crystal & method & remark & unrelaxed work of separation [J/m²] & spacing [Å] & work function of the contact [eV] & change of vacuum level on adding the sheet [eV] \\
\hline
Sn(100)/1L-HfSe2 & r²SCAN+rVV10 & - & 0.391 & 3.281 & 4.221 & 0.731 \\
Cr(100)/1L-PtS2 & r²SCAN+rVV10 & the sheet didn't stay whole & 5.178 & 1.608 & 4.144 & 1.466 \\
Ni(111)/1L-SnO & r²SCAN+rVV10 & - & 1.79 & 2.21 & 5.02 & -1.13 \\
Sb(01-12)/1L-WS2 & r²SCAN+rVV10 & - & 0.340 & 3.40 & 4.15 & 0.156 \\
graphite/1L-ZrSe2 & r²SCAN+rVV10 & - & 0.292 & 3.456 & 4.422 & 0.763 \\